Calculations on SnZnSbAs in Cc, monoclinic with r²SCAN + SOC (remark: The undoped crystal's own electrons and holes change the coefficient by 10 μV/K or more up to 10¹⁸ per cm³ at 300 K, up to 10¹⁹ at 600 K and up to 10¹⁹ at 900 K, and the second set's often at heavier doping and lower temperature too. Those values, of which some even have their sign reversed, hang on the gap, and on giving electrons and holes the same relaxation time. r2SCAN usually makes a gap too narrow. HSE06 gives these bands a gap of 0.45 eV) yield a S (undoped, 300 K) of -129 uV/K, a S (undoped, 600 K) of -105 uV/K and a S (undoped, 900 K) of -113 uV/K.